Calculated properties

- tetragonal Al4GeAs2I2 in I-4m2: r²SCAN+rVV10 magnetic moment 0.0 μB/atom
- Cu4CrF15 in C2/c: r²SCAN+U magnetic moment 0.0 μB/atom
- tetragonal CsAgFeF6 in P4_1: r²SCAN+rVV10 magnetic moment 0.0 μB/atom
- orthorhombic Cu2CdSe6 in Pnnm: r2SCAN meta-GGA magnetic moment 0.0 μB/atom